DFT results

AuY6Br10 in P-1 | r2SCAN+rVV10 | DOS at the Fermi level: 0.32 per eV per atom